Calculated properties

Sr2Cu2In (Immm) / DFT (r2SCAN) / Vzz(Sr): 3.18 ×10²¹ V/m² / Sr quadrupolar asymmetry parameter ηQ: 0.43 / magnitude of CQ(Sr): 23.4 MHz / highest-frequency Sr NQR line: 3.85 MHz / Vzz(Cu): 5.26 ×10²¹ V/m² / Cu quadrupolar asymmetry parameter ηQ: 0.33
Sc4SeS2 (R-3m) / DFT (r2SCAN) / Vzz(Se): 3.98 ×10²¹ V/m² / Se quadrupolar asymmetry parameter ηQ: 0.00 / Vzz(S): -0.11 ×10²¹ V/m² / S quadrupolar asymmetry parameter ηQ: 0.00 / magnitude of CQ(S): 0.185 MHz / highest-frequency S NQR line: 0.093 MHz
La2Rh3Si (R-3m) / DFT (r2SCAN) / Vzz(Si): -1.03 ×10²¹ V/m² / Si quadrupolar asymmetry parameter ηQ: 0.00
Ti2MoSi2 (P4/mbm) / DFT (r2SCAN) / Vzz(Ti): -1.57 ×10²¹ V/m² / Ti quadrupolar asymmetry parameter ηQ: 0.64 / magnitude of CQ(Ti): 9.37 MHz / highest-frequency Ti NQR line: 1.92 MHz / Vzz(Mo): 2.98 ×10²¹ V/m² / Mo quadrupolar asymmetry parameter ηQ: 0.00